BeTe (F$\bar{4}$3m), mobile electrons by PBEsol on HSE06 bands (remark: The power factor isn't converged with the carriers' mesh of wavevectors) -> density of states mass of all valleys at 300 K 0.99 m_e, effective density of states at 300 K 2.5 ×10¹⁹ per cm³, modelled Seebeck coefficient at 1e18 per cm3 at 300 K -440 μV/K, modelled highest power factor at 300 K 42 μW/(cm K²), electronic permittivity 6.70, static permittivity 7.9
ilmenite-type ZnGeO$_3$, mobile electrons by PBEsol on HSE06 bands -> density of states mass of all valleys at 300 K 0.27 m_e, effective density of states at 300 K 0.35 ×10¹⁹ per cm³, modelled Seebeck coefficient at 1e18 per cm3 at 300 K -280 μV/K, modelled highest power factor at 300 K 3.9 μW/(cm K²), electronic permittivity 3.90, static permittivity 15.1
orthorhombic Sb$_2$Se$_3$ (Pnma), p-type carriers by PBEsol on HSE06 bands + spin-orbit coupling -> density of states mass of all valleys at 300 K 2.6 m_e, effective density of states at 300 K 10 ×10¹⁹ per cm³, modelled Seebeck coefficient at 1e18 per cm3 at 300 K 590 μV/K, modelled highest power factor at 300 K 9.6 μW/(cm K²), electronic permittivity 15.0, static permittivity 71.7